First-principles data

formula	space group	case	experimental value	functional	result
Ba1 Cs2 Pb4	Cmcm	-	-	r²SCAN	Fermi-level DOS projected onto Ba 5d orbitals (per eV per Ba atom) 0.39; Fermi-level DOS projected onto Pb 6s orbitals (per eV per Pb atom) 0.020; Fermi-level DOS projected onto Pb 6p orbitals (per eV per Pb atom) 0.26
Be2 F4 Li3 O4 P1	I-4	-	-	r²SCAN	computed band gap 7.4 eV
As1 Cu1 N1 Sr2	P21/m	-	-	HSE	computed band gap 0.0 eV
wurtzite ZnS	P63mc	+3.6% shear strain between [1-100] and [11-20]	unstrained ZnS (2H, P63mc): band gap = 3.91 eV (2 K, gap at Gamma)	HSE	computed band gap 3.3 eV